DFT results

AgCu2PS4 (#31), Cl substituting for S, 4b position, fractional coordinates 0.22, 0.66, 0.63, optimal growth conditions for forming the defect | r²SCAN with HSE06 band edges | formation energy with Fermi level at valence band top (charge +1): 0.40 eV | formation energy with Fermi level at valence band top (charge 0): 1.36 eV | formation energy with Fermi level at valence band top (charge -1): 2.47 eV
BaCu2GeS4 (#152), Ge vacancy defect, in the growth limit that most favours this defect | r²SCAN with HSE06 band edges | formation energy with Fermi level at valence band top (charge 0): 2.43 eV | formation energy with Fermi level at valence band top (charge -1): 3.85 eV | formation energy with Fermi level at valence band top (charge -2): 5.23 eV
Al17O21N3 (#1), native N interstitial, in the growth limit that most favours this defect | r²SCAN with HSE06 band edges (remark: further charges may be stable) | formation energy with Fermi level at valence band top (charge 0): 5.82 eV | formation energy with Fermi level at valence band top (charge -1): 9.20 eV
Ba2TmNbO6 (Fm-3m), Eu on Tm's site, in the growth that favours it most | r²SCAN with HSE06 band edges | formation energy with Fermi level at valence band top (charge +2): -1.76 eV | formation energy with Fermi level at valence band top (charge +1): -1.04 eV | formation energy with Fermi level at valence band top (charge 0): 0.13 eV | formation energy with Fermi level at valence band top (charge -1): 3.58 eV | formation energy with Fermi level at valence band top (charge -2): 8.29 eV
MgCdZn2Se4 (I-42m), F on Se's site, in the growth that favours it most | r²SCAN+rVV10 with HSE06 band edges | formation energy with Fermi level at valence band top (charge +1): 0.44 eV | formation energy with Fermi level at valence band top (charge -1): 4.29 eV
SrGaAlS4 (#125), Ga vacancy defect, in the growth limit that most favours this defect | r²SCAN with HSE06 band edges (remark: further charges may be stable) | formation energy with Fermi level at valence band top (charge +3): 0.03 eV | formation energy with Fermi level at valence band top (charge +2): 0.61 eV | formation energy with Fermi level at valence band top (charge +1): 1.01 eV | formation energy with Fermi level at valence band top (charge 0): 3.05 eV | formation energy with Fermi level at valence band top (charge -1): 4.54 eV | formation energy with Fermi level at valence band top (charge -2): 6.52 eV
CsBa2Ta3O10 (P4/mmm), interstitial H, in the growth that favours it most | r²SCAN with HSE06 band edges | formation energy with Fermi level at valence band top (charge +1): -2.20 eV | formation energy with Fermi level at valence band top (charge 0): 1.17 eV
Sc11Nb3O24 (#1), N substituting for O, under growth conditions most conducive to the defect, on the 1a site at (0.44, 0.84, 0.76) | r²SCAN with HSE06 band edges | formation energy with Fermi level at valence band top (charge 0): 2.97 eV | formation energy with Fermi level at valence band top (charge -1): 4.26 eV
ordered In0.75Al0.25Sb (#121), Sn substituting for In, Wyckoff position 4d (0, 0.5, 0.25), growth conditions most favorable for the defect | r²SCAN+rVV10 with HSE06 band edges | formation energy with Fermi level at valence band top (charge +1): -0.20 eV | formation energy with Fermi level at valence band top (charge 0): 0.62 eV | formation energy with Fermi level at valence band top (charge -1): 2.12 eV
ordered Sr0.25Ca0.75HfO3 (#6), F substituting for O, 1b position, fractional coordinates 0.09, 0.5, 0.49, optimal growth conditions for forming the defect | r²SCAN with HSE06 band edges | formation energy with Fermi level at valence band top (charge +1): -4.13 eV | formation energy with Fermi level at valence band top (charge -1): 7.85 eV
Ba2Si3O8 (#14), P substituting for Si, Wyckoff 4e, fractional coordinates (0.15, 0.18, 0.39), defect formation energy minimized over allowed chemical potentials | r²SCAN with HSE06 band edges (remark: further charges may be stable) | formation energy with Fermi level at valence band top (charge +1): -3.00 eV | formation energy with Fermi level at valence band top (charge -1): 6.80 eV
Ruddlesden-Popper SrLa2Al2O7 (I4/mmm), Sr on La's site, in the growth that favours it most | r²SCAN with HSE06 band edges (remark: further charges may be stable) | formation energy with Fermi level at valence band top (charge +1): 1.51 eV | formation energy with Fermi level at valence band top (charge 0): 1.00 eV | formation energy with Fermi level at valence band top (charge -1): 1.74 eV
ordered Mg0.2Hg0.8Se (#119), Hg vacancy defect, Wyckoff 4e, fractional coordinates (0, 0, 0.2), defect formation energy minimized over allowed chemical potentials | r²SCAN+rVV10 with HSE06 band edges (remark: further charges may be stable) | formation energy with Fermi level at valence band top (charge +4): 0.35 eV | formation energy with Fermi level at valence band top (charge +2): 0.73 eV | formation energy with Fermi level at valence band top (charge 0): 1.37 eV | formation energy with Fermi level at valence band top (charge -2): 1.86 eV
SrMg3TiN4 (I41/a), V on Mg's site, site 16f at 0.02 0.41 0.06, in the growth that favours it most | r²SCAN with HSE06 band edges | formation energy with Fermi level at valence band top (charge +3): -4.88 eV | formation energy with Fermi level at valence band top (charge +2): -3.16 eV | formation energy with Fermi level at valence band top (charge +1): -1.15 eV | formation energy with Fermi level at valence band top (charge 0): 1.80 eV | formation energy with Fermi level at valence band top (charge -1): 4.95 eV | formation energy with Fermi level at valence band top (charge -2): 8.49 eV
wurtzite InAs, native In interstitial, in the growth limit that most favours this defect | r²SCAN+rVV10 with HSE06 band edges (remark: further charges may be stable) | formation energy with Fermi level at valence band top (charge +3): 1.90 eV | formation energy with Fermi level at valence band top (charge +2): 1.30 eV | formation energy with Fermi level at valence band top (charge +1): 1.19 eV | formation energy with Fermi level at valence band top (charge 0): 1.66 eV
arsenopyrite FeAsS, H in an interstitial position, in the growth limit that most favours this defect | r²SCAN with HSE06 band edges | formation energy with Fermi level at valence band top (charge +1): 0.84 eV | formation energy with Fermi level at valence band top (charge 0): 1.95 eV
ordered Sc0.25Ga0.75N (#8), Mg substituting for Ga, under growth conditions most conducive to the defect, on the 2a site at (0.24, 0, 0.9) | r²SCAN with HSE06 band edges | formation energy with Fermi level at valence band top (charge +2): 1.70 eV | formation energy with Fermi level at valence band top (charge 0): 1.82 eV | formation energy with Fermi level at valence band top (charge -1): 2.44 eV
Ba2BiInSe5 (Cmc21), interstitial H, in the growth that favours it most | r²SCAN+rVV10 with HSE06 band edges | formation energy with Fermi level at valence band top (charge +1): 0.46 eV | formation energy with Fermi level at valence band top (charge -1): 3.25 eV
Sr2CaP2 (#72), S substituting for P, in the growth limit that most favours this defect | r²SCAN+rVV10 with HSE06 band edges (remark: further charges may be stable) | formation energy with Fermi level at valence band top (charge +1): -0.44 eV
AgMg2GaS4 (#121), Zn substituting for Ga, in the growth limit that most favours this defect | r²SCAN with HSE06 band edges (remark: further charges may be stable) | formation energy with Fermi level at valence band top (charge -1): 1.96 eV
4M-YSeF, Se-on-F antisite defect, Wyckoff 2e, fractional coordinates (0.55, 0.25, 0.04), defect formation energy minimized over allowed chemical potentials | r²SCAN with HSE06 band edges | formation energy with Fermi level at valence band top (charge +1): 0.84 eV | formation energy with Fermi level at valence band top (charge -1): 3.36 eV
ordered CuAlTe1.5S0.5 (#5), Te-on-S antisite defect, in the growth limit that most favours this defect | r²SCAN+rVV10 with HSE06 band edges | formation energy with Fermi level at valence band top (charge 0): -0.05 eV | formation energy with Fermi level at valence band top (charge -1): 2.39 eV | formation energy with Fermi level at valence band top (charge -2): 4.47 eV
InF3 (R-3c), Zn on In's site, in the growth that favours it most | r²SCAN with HSE06 band edges (remark: further charges may be stable) | formation energy with Fermi level at valence band top (charge 0): 0.65 eV | formation energy with Fermi level at valence band top (charge -1): 4.12 eV
Al4SbAs3 (P-43m), Ho on Al's site, in the growth that favours it most | r²SCAN+rVV10 with HSE06 band edges | formation energy with Fermi level at valence band top (charge +1): 2.42 eV | formation energy with Fermi level at valence band top (charge 0): 2.04 eV | formation energy with Fermi level at valence band top (charge -1): 3.91 eV